Simulation summary

Crystal	Space group	System	Theory	Remark	Result
Li4NiPdO6	C2	-	r2SCAN+U	-	energy above the convex hull 4 meV atom⁻¹; calculated density 4.74 g/cm3
ordered Ti0.8Zr0.2	#87	-	rev-vdW-DF2	-	volume 18.0 A^3/atom
Sr2Ag5Zn5	#47	-	r2SCAN	-	C11 122 GPa; C12 54.2 GPa; C13 54.0 GPa; C22 96.9 GPa; C23 46.2 GPa; C33 91.8 GPa
Sr4In3Sn	Pmm2	-	r2SCAN	-	volume scaling exponent of the magnetic moment 0.34; K 30.5 GPa
Pt4Ge	Cmmm	(010) surface	r2SCAN	-	electron work function 5.22 eV
ordered Mg0.25Cd0.25Zn0.5Se0.5S0.5	#5	-	HSE06	-	volume 23.6 A^3/atom
CuBSe2	#33	Cu_i defect	r2SCAN with HSE06 band edges	further charges may be stable	charge-state transition level (+1/0) referenced to the VBM 1.68 eV; charge-state transition level (+1/0) under the CBM 0.93 eV
KZnInBr4	#11	-	r2SCAN+rVV10	-	electron DOS effective mass 0.83 m_e; 300 K effective density of conduction-band states N_C 1.9e+19 cm^-3; E_CB2 − E_CB1 0.34 eV; hole effective mass 1.3 m_e; hole DOS effective mass 2.0 m_e; effective density of states in the valence band at room temperature 7.1e+19 cm^-3
YTeO	#64	-	r2SCAN	-	formation enthalpy -2.47 eV atom⁻¹
Ca2GaAlO5	#36	-	r2SCAN	-	energy above the convex hull 64 meV atom⁻¹; cohesion energy 5.67 eV atom⁻¹; calculated density 4.24 g/cm3
U2ReGe10	P4/mmm	-	r2SCAN	-	calculated density 9.45 g/cm3; energy relative to competing phases 149 meV atom⁻¹; cohesion energy 4.45 eV atom⁻¹; Fermi-level density of states 0.51 per eV per atom
InGaSeS2	#36	at T = 300 K	r2SCAN+rVV10	-	lattice contribution to the thermal conductivity 4.6 W m-1 K-1; lattice thermal conductivity without isotope scattering 4.6 W m-1 K-1; κ_lat (grain size 100 nm) 2.6 W m-1 K-1; lattice thermal diffusivity α_L 2.8 mm²/s; volumetric specific heat at constant volume 1.63 MJ/(m³ K); heat-capacity-weighted anharmonic linewidth-to-frequency ratio in percent 2.0
RbCrSe2(11-20) slab	#166	slab thickness = 7.6 Å	r2SCAN	-	maximum local spin moment 3.210 Bohr magnetons
KBrCl	C2/m	-	r2SCAN+rVV10	-	K/μ 2.30; longitudinal sound velocity 3.02 km s⁻¹; transverse wave speed c_T 1.58 km s⁻¹; average sound speed v_avg 1.77 km s⁻¹; θ_D 165 K; κ_min 0.34 W m-1 K-1
FrIn(SO4)2	#12	-	r2SCAN	-	CBM effective mass 0.66 m_e
CrPt9Sn2	#123	-	r2SCAN	-	chromium site moment 3.19 Bohr magnetons
titanium nitride fluoride	#59	-	r2SCAN+rVV10 shifted to the HSE06 gap	-	RI (long-wavelength limit) 2.66; ε_∞ 7.09; n(589 nm) 2.86; static electronic birefringence 0.917; 589 nm birefringence 1.364; threshold energy for direct absorption of 1 per micrometer 1.71 eV
GdNi2P2	I4/mmm	-	r2SCAN	-	volume scaling exponent of the magnetic moment 0.03; K 152 GPa
BaCa4Zn	#123	-	optB88-vdW	-	volume 38.4 A^3/atom
Lu2Ti4O11	C2/c	Ti vacancy, site 8f at 0.03 0.48 0.4, in the growth that favours it most	r2SCAN with HSE06 band edges	-	formation energy at the VBM for charge state -4 13.85 eV
Ba2GaAsTe5	Cmc21	-	HSE06	-	theoretical E_g 1.26 eV
beta-PbO2	P42/mnm	-	r2SCAN	-	net magnetization 0.00 μ_B/atom
RbFeF3	Cmmm	-	r2SCAN+U	-	Rb 4p PDOS per atom integrated over occupied states 6.0; Rb 4p-band center vs. VBM (occupied states) -10.15 eV; Fe 3d PDOS per atom integrated over occupied states 6.1; Fe 3d-band center vs. VBM (occupied states) -3.36 eV; F 2p PDOS per atom integrated over occupied states 5.8; F 2p-band center vs. VBM (occupied states) -4.89 eV
ZnSeO3	Pnma	F on O's site, site 8d at 0.19 0.08 0.37	r2SCAN with HSE06 band edges	-	charge-state transition level (+1/0) referenced to the VBM 2.54 eV; charge-state transition level (+1/0) under the CBM 2.64 eV; charge-state transition level (0/−1) referenced to the VBM 3.29 eV; charge-state transition level (0/−1) under the CBM 1.88 eV